Calculated properties

Compound	Symmetry	Theory	Cell volume per atom [Å3/atom]
TaMo₃	Immm, orthorhombic	PET-OMat-S (machine-learned potential)	16
La9In3C2	P-3m1	r2SCAN	30